r2SCAN+SOC gives Ba2Bi2O2S3 (C2/m) a undoped conductivity over relaxation time (best conducting, 900 K) of 0.0023 ×10¹⁸ per Ω m s, a undoped conductivity over relaxation time (second, 900 K) of 0.00085 ×10¹⁸ per Ω m s and a undoped conductivity over relaxation time (third, 900 K) of 0.00023 ×10¹⁸ per Ω m s.
r²SCAN predicts that Y2Ni3IrGe4 (P-4m2) has a states at the Fermi level of 0.43 per eV per atom.
r2SCAN+rVV10 gives TlBiCl4 (C2/c) a calculated least direct gap with spin-orbit coupling of 2.92 eV.
r²SCAN predicts that TaAl2 (Pnma) has a plasma frequency of 3.94 eV, a rms Fermi velocity of 4.86 ×10⁵ m/s, a resistivity times mean free path of 16.4 ×10⁻¹⁶ Ω m², a lowest plasma frequency of 3.38 eV, a highest plasma frequency of 4.33 eV and a resistivity times mean free path along best axis of 13.7 ×10⁻¹⁶ Ω m².
LDA gives a (11-20) film of Fe6Co (about 10 Å thick ({321} on the underlying cubic axes), with Mn for the outermost Fe) a density of states within about 0.2 eV of the Fermi level of 1.196 states/eV per atom, a spin polarisation near the Fermi level of 8.70 % and a largest spin moment on one atom of 3.109 μB.
r²SCAN gives tantalum pentoxide (Ta2O5) (Pmmn) a formation energy of -3.08 eV per atom. When Ta2O5 (phase not stated) is measured, the formation enthalpy is -2090 kJ/mol (298 K).
r²SCAN predicts that Sc5SeS4 (R-3m) has an interband ε2 (0.5 eV) of 69, an interband ε2 (0.75 eV) of 24, an interband ε2 (1 eV) of 10, an interband ε2 (1.25 eV) of 5.8, an interband ε2 (1.5 eV) of 3.3 and an interband ε2 (2 eV) of 2.5.
WC gives NaAgLiSb (P6_3mc) (+1% (0001) biaxial strain) a lowest optical phonon at the zone centre (negative if imaginary) of 46.34 cm⁻¹.
r2SCAN+rVV10 gives GeAs2Se4(10-14) surface (R-3m) (terminated by a half-occupied layer of Ge over Se) an outer atoms move out from slab middle (Ge) of -0.11 Å.
r2SCAN+SOC gives electrons in ZrAsO4 (Cm) a highest power factor over relaxation time (300 K) of 13 ×10¹⁰ W/(m K² s), a highest power factor over relaxation time (600 K) of 26 ×10¹⁰ W/(m K² s) and a highest power factor over relaxation time (900 K) of 28 ×10¹⁰ W/(m K² s).
r2SCAN+D3(BJ)-ATM gives a Ca-on-Sr substitution (site 1 of 2) in Sr2CuGa (R3m) (1 out of 14) (remark: doubtful: it includes the strain energy of another functional's geometry) a substitution energy of -0.03 eV.
r²SCAN gives Zr2RhGa3 (Cm) a mean interband ε2 from 800 to 2500 nm of 36.
r²SCAN gives SrGaGe2 (P-3m1) a field gradient Vzz (Sr) of 1.20 ×10²¹ V/m², a field gradient's asymmetry (Sr) of 0.00, a quadrupole coupling size (Sr) of 8.88 MHz, a highest NQR line (Sr) of 1.48 MHz, a field gradient Vzz (Ga) of 3.33 ×10²¹ V/m² and a field gradient's asymmetry (Ga) of 0.00.
r²SCAN gives Co2BeB2 (P4/mbm) (remark: the magnetic order is undecided) a largest atomic moment of 0.87 μB, a magnetisation of 0.55 T, a size of the spin polarisation at Fermi level of 34 % and a lead of parallel spins over the best other order of 5 meV per magnetic atom.
PBE0 gives a Sr-on-La substitution in hexagonal lanthanum oxide a transition level above valence band (0/-1) of 0.87 eV.
GGA-PBEsol gives SrCaIr2Fe2Si4 (C222) a formation energy of -0.70 eV per atom.
HSE06+SOC gives electrons in CaPtGe2 (Immm) a highest power factor over relaxation time (300 K) of 0.32 ×10¹⁰ W/(m K² s), a highest power factor over relaxation time (600 K) of 1.2 ×10¹⁰ W/(m K² s) and a highest power factor over relaxation time (900 K) of 2.4 ×10¹⁰ W/(m K² s).
r2SCAN+rVV10 predicts that the D0a Cu3Al(100)/orthorhombic perovskite gadolinium orthogallate (110) interface (remark: this method failed a lab check: work of separation) has a work of separation of 1.66 J/m².
r²SCAN gives KAgZn3O4 (Cm) a volume of 13.5 Å³ per atom.
r2SCAN+U gives gillespite II (BaFeSi4O10) a bulk over shear modulus of 1.73, a longitudinal sound speed of 5.44 km/s, a transverse sound speed of 3.10 km/s, a mean sound speed of 3.45 km/s, a Debye temperature of 424 K and a minimum lattice thermal conductivity of 1.1 W/(m K).
r²SCAN predicts that YAg3F7 (Cm) has a states at the Fermi level per eV per atom of its element (Ag 4d) of 1.17, a states at the Fermi level per eV per atom of its element (Y 4d) of 0.024 and a states at the Fermi level per eV per atom of its element (F 2p) of 0.21.
r²SCAN gives Tl2MgMnO6 (R3) an electron density of states mass of 0.36 m_e, an effective density of conduction states at 300 K of 5.4e+18 per cm³, a distance to the next conduction band of its spin of 0.98 eV, a hole mass of 4.8 m_e, a hole density of states mass of 8.2 m_e and an effective density of valence states at 300 K of 5.9e+20 per cm³.
r²SCAN gives Sr2Rh2CuGe3 (Amm2) a shear modulus of 47.1 GPa, a Young's modulus of 120 GPa, a Poisson ratio of 0.27, a density of 6.86 g/cm³, a hydrostatic bulk modulus of 88.2 GPa and a universal anisotropy index of 0.46.
r2SCAN+rVV10 gives F-43m BAs(110) on P21/c Pb2O3(10-1) a work of separation of 2.32 J/m², a shortest distance across of 1.34 Å and an interface dipole of -0.05 eV.